r2SCAN+rVV10 gives SrRh$_{4}$Bi$_{12}$ in Im$\bar{3}$, No. 204 a lightness in the CIE L*a*b* color space of 82, an a* of -1, a CIELAB b* (+ yellow, − blue) of 2 and a C*$_{ab}$ of 2. r²SCAN predicts that La2MgAl3 in P63/mmc has a lightness in the CIE L*a*b* color space of 84, an a* of -3, a CIELAB b* (+ yellow, − blue) of 1 and a C*$_{ab}$ of 3. r2SCAN+rVV10 gives Sr2PdSi in R3m a lightness in the CIE L*a*b* color space of 76, an a* of 11, a CIELAB b* (+ yellow, − blue) of 8 and a C*$_{ab}$ of 13. r²SCAN gives Pt2GaSn in P-6m2 a lightness in the CIE L*a*b* color space of 80, an a* of 2, a CIELAB b* (+ yellow, − blue) of 8 and a C*$_{ab}$ of 8. r²SCAN gives Sr$_{2}$Pd$_{4}$In$_{3}$ in Cmce, No. 64 a lightness in the CIE L*a*b* color space of 81, an a* of 3, a CIELAB b* (+ yellow, − blue) of 8 and a C*$_{ab}$ of 8. r²SCAN gives Ca$_{3}$Ni$_{2}$Cu$_{2}$P$_{4}$ in P$\bar{3}$m1, No. 164 a lightness in the CIE L*a*b* color space of 66, an a* of 0.00, a CIELAB b* (+ yellow, − blue) of 3 and a C*$_{ab}$ of 3. r²SCAN gives Hf$_{4}$GaGe in I422, No. 97 a lightness in the CIE L*a*b* color space of 71, an a* of 1, a CIELAB b* (+ yellow, − blue) of -1 and a C*$_{ab}$ of 1. r²SCAN predicts that ZrTiGa$_{6}$ in P4/mmm, No. 123 has a lightness in the CIE L*a*b* color space of 78, an a* of 0.00, a CIELAB b* (+ yellow, − blue) of -3 and a C*$_{ab}$ of 3. r²SCAN gives LaAgIn$_{2}$ in Cmcm, No. 63 a lightness in the CIE L*a*b* color space of 81, an a* of 0.00, a CIELAB b* (+ yellow, − blue) of 5 and a C*$_{ab}$ of 5. r²SCAN predicts that Hf$_{2}$Fe$_{3}$Si in P6$_{3}$/mmc, No. 194 has a lightness in the CIE L*a*b* color space of 79, an a* of 2, a CIELAB b* (+ yellow, − blue) of 1 and a C*$_{ab}$ of 2. r²SCAN predicts that Y$_{4}$PtSe$_{3}$ in I4/mmm, No. 139 has a lightness in the CIE L*a*b* color space of 60, an a* of 6, a CIELAB b* (+ yellow, − blue) of 2 and a C*$_{ab}$ of 6. r²SCAN predicts that Sc$_{3}$SnN in Pm$\bar{3}$m, No. 221 has a lightness in the CIE L*a*b* color space of 65, an a* of 3, a CIELAB b* (+ yellow, − blue) of -1 and a C*$_{ab}$ of 3.